{"compound": "Y6CoBr10", "space_group": "#2", "method": "r2SCAN+rVV10", "elastic constant C44 [GPa]": 14.7, "elastic constant C55 [GPa]": 13.3, "elastic constant C66 [GPa]": 13.6, "elastic constant C14 [GPa]": 1.0, "elastic constant C15 [GPa]": 0.6, "elastic constant C16 [GPa]": -1.4}
{"compound": "LiSnI3", "space_group": "#36", "method": "r2SCAN+rVV10", "remark": "elastically unstable", "elastic constant C11 [GPa]": 24.4, "elastic constant C12 [GPa]": 9.5, "elastic constant C13 [GPa]": 11.8, "elastic constant C22 [GPa]": 18.6, "elastic constant C23 [GPa]": 10.2, "elastic constant C33 [GPa]": 23.5}
{"compound": "La3Au7Ge4", "space_group": "#12", "method": "r2SCAN", "elastic constant C11 [GPa]": 148, "elastic constant C12 [GPa]": 74.2, "elastic constant C13 [GPa]": 73.9, "elastic constant C22 [GPa]": 164, "elastic constant C23 [GPa]": 78.7, "elastic constant C33 [GPa]": 159}
{"compound": "Y3Ag3Zn8", "space_group": "#71", "method": "r2SCAN", "elastic constant C11 [GPa]": 144, "elastic constant C12 [GPa]": 76.4, "elastic constant C13 [GPa]": 43.6, "elastic constant C22 [GPa]": 115, "elastic constant C23 [GPa]": 67.8, "elastic constant C33 [GPa]": 147}
{"compound": "W2O3(PO4)2", "space_group": "#62", "method": "r2SCAN", "elastic constant C44 [GPa]": 23.2, "elastic constant C55 [GPa]": 39.8, "elastic constant C66 [GPa]": 34.3}
{"compound": "Y2AgSi2", "space_group": "#127", "method": "r2SCAN", "elastic constant C11 [GPa]": 121, "elastic constant C12 [GPa]": 62.3, "elastic constant C13 [GPa]": 66.8, "elastic constant C33 [GPa]": 165, "elastic constant C44 [GPa]": 79.5, "elastic constant C66 [GPa]": 66.5}
{"compound": "BiAlO3", "space_group": "#26", "method": "r2SCAN", "elastic constant C44 [GPa]": 33.7, "elastic constant C55 [GPa]": 90.7, "elastic constant C66 [GPa]": 126}
{"compound": "Mg4ZnTa3N8", "space_group": "R-3m", "method": "r2SCAN", "elastic constant C11 [GPa]": 442, "elastic constant C12 [GPa]": 138, "elastic constant C13 [GPa]": 88.8, "elastic constant C33 [GPa]": 420, "elastic constant C44 [GPa]": 123, "elastic constant C14 [GPa]": 27.4}
{"compound": "MgZn11Ga", "space_group": "#12", "method": "r2SCAN", "elastic constant C44 [GPa]": 26.5, "elastic constant C55 [GPa]": 30.2, "elastic constant C66 [GPa]": 31.7, "elastic constant C15 [GPa]": 2.1, "elastic constant C25 [GPa]": -5.2, "elastic constant C35 [GPa]": 1.7}
{"compound": "ScMgAgAu", "space_group": "F-43m", "method": "r2SCAN", "elastic constant C11 [GPa]": 122, "elastic constant C12 [GPa]": 80.4, "elastic constant C44 [GPa]": 53.1}
{"compound": "Sr4Pt2Al3", "space_group": "#12", "method": "r2SCAN", "elastic constant C44 [GPa]": 24.2, "elastic constant C55 [GPa]": 21.0, "elastic constant C66 [GPa]": 29.4, "elastic constant C15 [GPa]": -0.9, "elastic constant C25 [GPa]": -4.9, "elastic constant C35 [GPa]": 8.0}
{"compound": "La2MgPd3Ge4", "space_group": "#115", "method": "r2SCAN", "elastic constant C11 [GPa]": 158, "elastic constant C12 [GPa]": 56.6, "elastic constant C13 [GPa]": 85.6, "elastic constant C33 [GPa]": 141, "elastic constant C44 [GPa]": 54.4, "elastic constant C66 [GPa]": 35.4}
{"compound": "Ru(Se2O5)(SeO4)", "space_group": "#9", "method": "r2SCAN", "elastic constant C11 [GPa]": 72.6, "elastic constant C12 [GPa]": 32.7, "elastic constant C13 [GPa]": 24.5, "elastic constant C22 [GPa]": 44.0, "elastic constant C23 [GPa]": 25.0, "elastic constant C33 [GPa]": 58.1}
{"compound": "MgTiZnGa", "space_group": "#47", "method": "r2SCAN", "elastic constant C44 [GPa]": 69.6, "elastic constant C55 [GPa]": 77.0, "elastic constant C66 [GPa]": 88.9}
{"compound": "Hf2Co2Ir2ZnAl", "space_group": "#115", "method": "r2SCAN", "elastic constant C11 [GPa]": 309, "elastic constant C12 [GPa]": 106, "elastic constant C13 [GPa]": 157, "elastic constant C33 [GPa]": 258, "elastic constant C44 [GPa]": 105, "elastic constant C66 [GPa]": 49.6}
{"compound": "CaSi2", "space_group": "I41/amd", "method": "r2SCAN", "elastic constant C11 [GPa]": 99.4, "elastic constant C12 [GPa]": 37.1, "elastic constant C13 [GPa]": 38.0, "elastic constant C33 [GPa]": 192, "elastic constant C44 [GPa]": 46.7, "elastic constant C66 [GPa]": 37.1}
{"compound": "CrNiGe", "space_group": "#189", "method": "r2SCAN", "elastic constant C11 [GPa]": 235, "elastic constant C12 [GPa]": 85.6, "elastic constant C13 [GPa]": 105, "elastic constant C33 [GPa]": 219, "elastic constant C44 [GPa]": 86.4}
{"compound": "Ga2GeTe4", "space_group": "#82", "method": "r2SCAN+rVV10", "remark": "elastically unstable", "elastic constant C11 [GPa]": 41.7, "elastic constant C12 [GPa]": 18.4, "elastic constant C13 [GPa]": 25.8, "elastic constant C33 [GPa]": 28.2, "elastic constant C44 [GPa]": 0.0, "elastic constant C66 [GPa]": -15.8}
{"compound": "Zr2Zn3Ga3", "space_group": "#47", "method": "r2SCAN", "elastic constant C44 [GPa]": 79.9, "elastic constant C55 [GPa]": 81.1, "elastic constant C66 [GPa]": 84.1}
{"compound": "GaTi3N2", "space_group": "#194", "method": "r2SCAN", "elastic constant C11 [GPa]": 357, "elastic constant C12 [GPa]": 90.0, "elastic constant C13 [GPa]": 132, "elastic constant C33 [GPa]": 338, "elastic constant C44 [GPa]": 138}
{"compound": "In3O3(PO4)", "space_group": "#160", "method": "r2SCAN", "elastic constant C11 [GPa]": 128, "elastic constant C12 [GPa]": 96.2, "elastic constant C13 [GPa]": 125, "elastic constant C33 [GPa]": 228, "elastic constant C44 [GPa]": 43.7, "elastic constant C14 [GPa]": -4.4}
{"compound": "LiGeSe2", "space_group": "#2", "method": "r2SCAN", "elastic constant C44 [GPa]": 19.6, "elastic constant C55 [GPa]": 11.4, "elastic constant C66 [GPa]": 11.3, "elastic constant C14 [GPa]": -0.5, "elastic constant C15 [GPa]": -0.9, "elastic constant C16 [GPa]": -2.4}
{"compound": "Np2Tc3Si4", "space_group": "#14", "method": "r2SCAN", "elastic constant C44 [GPa]": 84.9, "elastic constant C55 [GPa]": 101, "elastic constant C66 [GPa]": 74.5, "elastic constant C15 [GPa]": -9.6, "elastic constant C25 [GPa]": 7.0, "elastic constant C35 [GPa]": -1.9}
{"compound": "Hf4NiAs", "space_group": "#97", "method": "r2SCAN", "elastic constant C11 [GPa]": 197, "elastic constant C12 [GPa]": 137, "elastic constant C13 [GPa]": 108, "elastic constant C33 [GPa]": 194, "elastic constant C44 [GPa]": 68.5, "elastic constant C66 [GPa]": 34.7}
{"compound": "Ti5Si4", "space_group": "#62", "method": "r2SCAN", "elastic constant C11 [GPa]": 307, "elastic constant C12 [GPa]": 73.1, "elastic constant C13 [GPa]": 77.0, "elastic constant C22 [GPa]": 286, "elastic constant C23 [GPa]": 85.7, "elastic constant C33 [GPa]": 287}
{"compound": "La2NiCoO6", "space_group": "#148", "method": "r2SCAN+U", "elastic constant C11 [GPa]": 272, "elastic constant C12 [GPa]": 136, "elastic constant C13 [GPa]": 117, "elastic constant C33 [GPa]": 304, "elastic constant C44 [GPa]": 78.9, "elastic constant C14 [GPa]": 7.8}
{"compound": "AsP", "space_group": "#12", "method": "r2SCAN+rVV10", "elastic constant C11 [GPa]": 28.6, "elastic constant C12 [GPa]": 16.9, "elastic constant C13 [GPa]": 29.4, "elastic constant C22 [GPa]": 148, "elastic constant C23 [GPa]": 20.4, "elastic constant C33 [GPa]": 88.4}
{"compound": "Sr4RhAg2", "space_group": "C2/m", "method": "r2SCAN", "elastic constant C44 [GPa]": 17.5, "elastic constant C55 [GPa]": 11.8, "elastic constant C66 [GPa]": 15.5, "elastic constant C15 [GPa]": -4.9, "elastic constant C25 [GPa]": 2.5, "elastic constant C35 [GPa]": -2.2}
{"compound": "Na3GaB4O9", "space_group": "#11", "method": "r2SCAN", "elastic constant C46 [GPa]": -7.0}
{"compound": "TaVCo", "space_group": "Amm2", "method": "r2SCAN", "elastic constant C11 [GPa]": 374, "elastic constant C12 [GPa]": 144, "elastic constant C13 [GPa]": 150, "elastic constant C22 [GPa]": 315, "elastic constant C23 [GPa]": 148, "elastic constant C33 [GPa]": 309}
{"compound": "SrMgGe3", "space_group": "#63", "method": "r2SCAN", "elastic constant C44 [GPa]": 21.1, "elastic constant C55 [GPa]": 29.8, "elastic constant C66 [GPa]": 15.4}
{"compound": "La2MgMnO6", "space_group": "#12", "method": "r2SCAN+U", "elastic constant C44 [GPa]": 64.0, "elastic constant C55 [GPa]": 101, "elastic constant C66 [GPa]": 37.8, "elastic constant C15 [GPa]": -9.6, "elastic constant C25 [GPa]": -7.5, "elastic constant C35 [GPa]": -10.7}